Computed values

At the r2SCAN+D3(BJ) level, AlCl2I (C2/m) shows an average volume per atom of 34 A^3/atom.